Simulation summary

When rock salt CaSe (Fm-3m) is calculated with SCAN, the calculated band gap is 2.53 eV. Measurements on it find a band gap of 3.85 eV (NaCl structure, 2 K, indirect, X-Gamma).
When a (11-20)-oriented surface of CdClHO (P63mc) (7.3 Å thick) is calculated with LDA (remark: doubtful: it includes the strain energy of another functional's geometry), the surface energy is 0.55 J/m².
When an isolated sheet of MoSe4W (Pmmn) (number of layers: 1) is calculated with MACE-MPA-0+D3(BJ) (machine-learned potential), the cleavage energy is 0.48 J/m².
We ran PBE on B2Cu2S3 (C2/m) and found that its calculated least direct gap is 1.09 eV.
When Ga2In2SSe3 (R3m) (under biaxial strain of +0.8% in the (0001) plane) is calculated with PET-OMAD-S+D3(BJ) (machine-learned potential), the energy relative to the unstrained cell is 1.022 meV/atom and the mean in-plane stress, positive in tension is 0.794 GPa.
We ran r2SCAN+rVV10 on t-BaF4Sn and found that its calculated band gap is 3.79 eV.
We ran r2SCAN on CoH5Na2 (P4/mmm) and found that its volume is 10.2 Å³ per atom.
When CoCsO2 (Pna21) is calculated with r2SCAN+U, the calculated least direct gap is 1.75 eV.